the Sb(011̄2)/1L ZrNCl contact was studied in r2SCAN+rVV10, where its unrelaxed work of separation W_sep equals 0.287 J/m^2 and its contact work function equals 4.240 eV.
the Tl(0001)/1L MoSe₂ contact was studied in r2SCAN+rVV10, where its unrelaxed work of separation W_sep equals 0.476 J/m^2, its interlayer distance equals 3.167 angstrom, its contact work function equals 3.520 eV and its vacuum level (VL) shift due to the added sheet equals 0.642 eV.
the Ru(101̄0)/1L WSe₂ contact was studied in r2SCAN+rVV10, where its unrelaxed work of separation W_sep equals 1.32 J/m^2, its interlayer distance equals 2.32 angstrom, its contact work function equals 4.83 eV and its vacuum level (VL) shift due to the added sheet equals -0.518 eV.
Within r2SCAN+rVV10, the Mg(0001)/1L MoSi₂N₄ contact is found to have an unrelaxed work of separation W_sep of 0.212 J/m^2, an interlayer distance of 3.841 angstrom, a contact work function of 3.889 eV and a vacuum level (VL) shift due to the added sheet of -0.243 eV.
Within r2SCAN+rVV10, the Ni(111)/1L MoS₂ contact is found to have an unrelaxed work of separation W_sep of 1.43 J/m^2, an interlayer distance of 2.08 angstrom, a contact work function of 5.03 eV and a vacuum level (VL) shift due to the added sheet of -0.0819 eV.
the W(111)/1L MoSe₂ contact was studied in r2SCAN+rVV10, where its unrelaxed work of separation W_sep equals 1.98 J/m^2, its interlayer distance equals 1.96 angstrom and its contact work function equals 4.18 eV.
Within r2SCAN+rVV10, the Cr(100)/1L GeSe contact (remark: the sheet didn't stay whole) is found to have an unrelaxed work of separation W_sep of 4.268 J/m^2, an interlayer distance of 1.504 angstrom, a contact work function of 4.159 eV and a vacuum level (VL) shift due to the added sheet of -0.342 eV.
Within r2SCAN+rVV10, the Cu(110)/1L HfSe₂ contact is found to have an unrelaxed work of separation W_sep of 0.995 J/m^2, an interlayer distance of 2.22 angstrom, a contact work function of 4.47 eV and a vacuum level (VL) shift due to the added sheet of 0.350 eV.
Within r2SCAN+rVV10, the IrO₂(110)/1L PtS₂ contact is found to have an unrelaxed work of separation W_sep of 0.470 J/m^2, an interlayer distance of 2.202 angstrom, a contact work function of 5.980 eV and a vacuum level (VL) shift due to the added sheet of -0.239 eV.
Within r2SCAN+rVV10, the Ru(112̄0)/1L antimonene contact (remark: the sheet didn't stay whole) is found to have an unrelaxed work of separation W_sep of 4.49 J/m^2, an interlayer distance of 1.66 angstrom, a contact work function of 4.47 eV and a vacuum level (VL) shift due to the added sheet of -0.232 eV.
the CoSi₂(111)/1L SnS₂ contact was studied in r2SCAN+rVV10, where its unrelaxed work of separation W_sep equals 0.862 J/m^2, its interlayer distance equals 2.195 angstrom and its contact work function equals 5.143 eV.
the Al(100)/1L MoTe₂ contact was studied in r2SCAN+rVV10, where its unrelaxed work of separation W_sep equals 0.423 J/m^2, its interlayer distance equals 3.26 angstrom, its contact work function equals 4.40 eV and its vacuum level (VL) shift due to the added sheet equals -0.0356 eV.